DFT results

| Crystal | Space group | Method | net magnetization [μB/atom] |
|---|---|---|---|
| ordered MgNiGe0.5Si0.5 | No. 129 | r²SCAN | 0.00 |